With r²SCAN, we obtain for Si5C3Ge2 [P3m1, #156] a cell volume (Z = 1) of 139.7 Å³ and a volume per atom of 13.97 Å³. With r2SCAN+rVV10, we obtain for Ho4O4(BO3)Cl [P21/c] a cell volume of 705.1 Å³ and a number of atoms in the cell of 52.